Simulation summary

Task: estimate the DFT (r2SCAN) result for rhombohedral MgCd<sub>2</sub>WO<sub>6</sub> in R3 (applied [0001]–[11-20] shear of +4.5%).
Answer: softest optical mode frequency at q = 0 (negative if unstable) 44.49 cm⁻¹, mean clamped-ion dielectric constant 4.902 and isotropically averaged refractive index n(λ → ∞) 2.214

Q: What does EAM (force field) give for cubic TaCo<sub>4</sub>Cu in F-43m ((001) plane strained biaxially by +1.5%)?
A: The strain energy is 3.446 meV per atom and the average in-plane stress (tensile positive) is 2.914 GPa.

Q: What does r2SCAN+rVV10 give for BaYAgTe2Se in Cmcm?
A: The Ag a-axis RMS displacement at 298 K is 0.138 Å, the square root of the b-axis mean-square displacement of Ag at 298 K is 0.129 Å, the u<sub>rms</sub> of Ag along c at 298 K is 0.123 Å, the Ba a-axis RMS displacement at 298 K is 0.100 Å, the square root of the b-axis mean-square displacement of Ba at 298 K is 0.113 Å and the u<sub>rms</sub> of Ba along c at 298 K is 0.112 Å.

Q: What does SevenNet-l3i5 (machine-learned potential) give for cubic Co<sub>4</sub>FeNi<sub>3</sub> in Im-3m?
A: The volume is 11.2 Å³ per atom.

Q: What does DFT (r2SCAN) give for rhombohedral ordered ScHf<sub>0.75</sub>Zr<sub>0.25</sub>N<sub>2</sub> in R-3m?
A: The modulus of rigidity is 182 GPa, the modulus of elasticity is 437 GPa, the Poisson ratio (ν) is 0.20, the D<sub>calc</sub> is 8.27 g/cc, the bulk modulus of elasticity is 242 GPa and the Ranganathan–Ostoja-Starzewski anisotropy index is 0.01.

Task: estimate the DFT (r2SCAN) result for CrPuO4(OH)2 in P-1.
Answer: net magnetization 0.45 T

Q: What does N12 give for the (110) surface of Sc2ZnGa in Fm-3m (9.3 Å film) (remark: doubtful: it includes the strain energy of another functional's geometry)?
A: The surface energy is 1.51 J/m^2.

Q: What does DFT (r2SCAN) give for orthorhombic YAg<sub>3</sub>Al<sub>2</sub> in Cmcm?
A: The imaginary part of the interband dielectric function at 0.5 eV is 71, the imaginary part of the interband dielectric function at 0.75 eV is 48, the imaginary part of the interband dielectric function at 1 eV is 36, the imaginary part of the interband dielectric function at 1.25 eV is 27, the imaginary part of the interband dielectric function at 1.5 eV is 25 and the imaginary part of the interband dielectric function at 2 eV is 17.